DFT results

Zr2CrIr2CuAl2 [P-4m2] by DFT (r2SCAN) → quadrupole coupling size (Cr) 2.52 MHz, highest NQR line (Cr) 1.26 MHz, field gradient Vzz (Cu) 0.72 ×10²¹ V/m², field gradient's asymmetry (Cu) 0.00, quadrupole coupling size (Cu) 3.85 MHz, highest NQR line (Cu) 1.92 MHz
RbHgUCl6 [P-31c, #163] by r2SCAN+rVV10 → quadrupole coupling size (Cl) 9.03 MHz, highest NQR line (Cl) 4.62 MHz
Sr3Ni4Ge4 [I-43m, #217] by DFT (r2SCAN) → quadrupole coupling size (Ni) 0.459 MHz, highest NQR line (Ni) 0.230 MHz, field gradient Vzz (Ge) -8.21 ×10²¹ V/m², field gradient's asymmetry (Ge) 0.00, quadrupole coupling size (Ge) 38.9 MHz, highest NQR line (Ge) 6.48 MHz
MnZrSnO6 [P4_2nm, #102] by r2SCAN+U → quadrupole coupling size (Zr) 29.0 MHz, highest NQR line (Zr) 8.39 MHz, field gradient Vzz (Sn) -4.51 ×10²¹ V/m², field gradient's asymmetry (Sn) 0.88
CuTe2Br [P2_1/c, #14] by r2SCAN+rVV10 → quadrupole coupling size (Br) 85.3 MHz, highest NQR line (Br) 49.2 MHz
MnHfF6 [C2/m] by r2SCAN+U+rVV10 → quadrupole coupling size (Hf) 1674 MHz, highest NQR line (Hf) 330 MHz
Hg3AsSe4Br [P6_3mc, #186] by r2SCAN+rVV10 → quadrupole coupling size (Br) 4.42 MHz, highest NQR line (Br) 2.21 MHz
Ca3Ga3SbSi2O14 [P321, #150] by DFT (r2SCAN) → quadrupole coupling size (Ga) 24.0 MHz, highest NQR line (Ga) 12.2 MHz, field gradient Vzz (Sb) -3.75 ×10²¹ V/m², field gradient's asymmetry (Sb) 0.00, quadrupole coupling size (Sb) 49.2 MHz, highest NQR line (Sb) 14.8 MHz
Rb2Ni2PdS4 [Fmmm] by DFT (r2SCAN) → quadrupole coupling size (Ni) 47.4 MHz, highest NQR line (Ni) 24.5 MHz, field gradient Vzz (S) -2.31 ×10²¹ V/m², field gradient's asymmetry (S) 0.92, quadrupole coupling size (S) 3.88 MHz, highest NQR line (S) 2.19 MHz
Sr6BiSb2I3 [C2/m, #12] by r2SCAN+rVV10 → quadrupole coupling size (Sb) 79.3 MHz, highest NQR line (Sb) 23.8 MHz
Al2CrO5 [Cmcm, #63] by r2SCAN+U → quadrupole coupling size (Cr) 31.0 MHz, highest NQR line (Cr) 17.8 MHz
Sr2Rh3CuSn4 [P-4m2, #115] by DFT (r2SCAN) → quadrupole coupling size (Cu) 12.6 MHz, highest NQR line (Cu) 6.29 MHz
Ga2TeSeS [Cc, #9] by r2SCAN+rVV10 → quadrupole coupling size (S) 18.6 MHz, highest NQR line (S) 9.35 MHz
La2MnRu2 [Immm, #71] by DFT (r2SCAN) → quadrupole coupling size (Mn) 75.4 MHz, highest NQR line (Mn) 21.9 MHz, field gradient Vzz (Ru) -11.2 ×10²¹ V/m², field gradient's asymmetry (Ru) 0.48, quadrupole coupling size (Ru) 125 MHz, highest NQR line (Ru) 36.0 MHz
SrRuB [P4/nmm, #129] by r2SCAN+rVV10 → quadrupole coupling size (Ru) 187 MHz, highest NQR line (Ru) 56.2 MHz, field gradient Vzz (B) 1.76 ×10²¹ V/m², field gradient's asymmetry (B) 0.00, quadrupole coupling size (B) 1.73 MHz, highest NQR line (B) 0.866 MHz
K2NaLiSe2 [Ibam, #72] by r2SCAN+rVV10 → quadrupole coupling size (Na) 1.22 MHz, highest NQR line (Na) 0.662 MHz, field gradient Vzz (Li) -0.03 ×10²¹ V/m², field gradient's asymmetry (Li) 0.07, quadrupole coupling size (Li) 0.029 MHz, highest NQR line (Li) 0.014 MHz
ScIrAl [Pnma, #62] by DFT (r2SCAN) → quadrupole coupling size (Al) 9.26 MHz, highest NQR line (Al) 2.76 MHz
Zr5Zn2Bi [I4/mcm, #140] by DFT (r2SCAN) → quadrupole coupling size (Bi) 121 MHz, highest NQR line (Bi) 20.2 MHz
BaCo(CO3)2 [P-1, #2] by r2SCAN+U → quadrupole coupling size (Co) 90.4 MHz, highest NQR line (Co) 19.0 MHz, field gradient Vzz (C) 2.95 ×10²¹ V/m², field gradient's asymmetry (C) 0.02
double perovskite NaLa2RuO6 by DFT (r2SCAN) → quadrupole coupling size (La) 56.8 MHz, highest NQR line (La) 12.1 MHz, field gradient Vzz (Ru) 1.28 ×10²¹ V/m², field gradient's asymmetry (Ru) 0.78, quadrupole coupling size (Ru) 14.2 MHz, highest NQR line (Ru) 3.90 MHz
RbKReBr6 [P-31c, #163] by r2SCAN+rVV10 → quadrupole coupling size (K) 1.22 MHz, highest NQR line (K) 0.611 MHz, field gradient Vzz (Re) -0.189 ×10²¹ V/m², field gradient's asymmetry (Re) 0.00, quadrupole coupling size (Re) 8.88 MHz, highest NQR line (Re) 2.66 MHz
ScZrAs2 [I4_1/amd, #141] by DFT (r2SCAN) → quadrupole coupling size (Zr) 1.32 MHz, highest NQR line (Zr) 0.395 MHz, field gradient Vzz (As) 0.60 ×10²¹ V/m², field gradient's asymmetry (As) 0.61, quadrupole coupling size (As) 4.54 MHz, highest NQR line (As) 2.41 MHz
CaNiSn [C2/m, #12] by DFT (r2SCAN) → quadrupole coupling size (Ni) 14.9 MHz, highest NQR line (Ni) 8.11 MHz, field gradient Vzz (Sn) -18.4 ×10²¹ V/m², field gradient's asymmetry (Sn) 0.99
BaSrIn [Pnma, #62] by DFT (r2SCAN) → quadrupole coupling size (Sr) 13.9 MHz, highest NQR line (Sr) 2.30 MHz, field gradient Vzz (In) 6.58 ×10²¹ V/m², field gradient's asymmetry (In) 0.96, quadrupole coupling size (In) 123 MHz, highest NQR line (In) 18.8 MHz